Q: What does DFT (PBEsol) give for L12 TiIr3?
A: The logarithmically averaged phonon energy ħω_log is 17.9 meV, the London magnetic penetration depth of the defect-free crystal is 38 nm, the intrinsic coherence length ξ0 is 1676 nm and the product λ⟨ω²⟩ of EPC constant and mean square phonon frequency is 157 meV².

Q: What does DFT (PBEsol) give for ZrP [Fm-3m]?
A: The logarithmically averaged phonon energy ħω_log is 17.9 meV, the London magnetic penetration depth of the defect-free crystal is 38 nm, the intrinsic coherence length ξ0 is 176 nm, the superconducting gap anisotropy on the Fermi surface is 62 % and the product λ⟨ω²⟩ of EPC constant and mean square phonon frequency is 324 meV².

Task: estimate the DFT (PBEsol) result for BaCa2PtAu3 [Imm2].
Answer: logarithmically averaged phonon energy ħω_log 7.2 meV and product λ⟨ω²⟩ of EPC constant and mean square phonon frequency 32 meV²

Task: estimate the DFT (PBEsol) result for LiZr2PTe2 [R-3m].
Answer: logarithmically averaged phonon energy ħω_log 15.2 meV and product λ⟨ω²⟩ of EPC constant and mean square phonon frequency 136 meV²